DFT results

Q: What does r²SCAN give for monoclinic Ac2Lu2STe5 [Cm] (-1.6% biaxial strain in the (010) plane)?
A: The maximum first-shell bond length around tellurium is 3.552 angstrom and the out-of-plane strain normal to (010) is 1.038 %.

Q: What does r²SCAN+D3(BJ) give for Hf3PtS4Te4 [P2/m] (+2% biaxial strain in the (100) plane)?
A: The maximum first-shell bond length around tellurium is 2.951 angstrom and the out-of-plane strain normal to (100) is -1.158 %.